Computed values

Within DFT (r2SCAN), AgTaO3 (space group I4/mcm) is found to have a magnetic moment per atom of 0.00 μB per atom.
Within DFT (LDA), SnVSSe3 (space group P3m1, trigonal) is found to have a magnetic moment per atom of 0.18 μB per atom.
WHfN (space group P4/nmm, tetragonal) was studied in DFT (r2SCAN), where its magnetic moment per atom equals 0.00 μB per atom.
Pt2BaGe2 (space group I4/mmm, tetragonal) was studied in DFT (r2SCAN), where its magnetic moment per atom equals 0.00 μB per atom.
Within DFT (r2SCAN), NaEuS2 (space group R-3m) (remark: the magnetic order is undecided) is found to have a magnetic moment per atom of 1.50 μB per atom.
BiCl3 (space group P63/m, hexagonal) was studied in DFT (r2SCAN), where its magnetic moment per atom equals 0.00 μB per atom.
Sn2CrTlS6 (space group P-31m, trigonal) was studied in r2SCAN+rVV10, where its magnetic moment per atom equals 0.00 μB per atom.
Within DFT-PBEsol, Rb2CaSiO4 (space group Pmn21) is found to have a magnetic moment per atom of 0.00 μB per atom.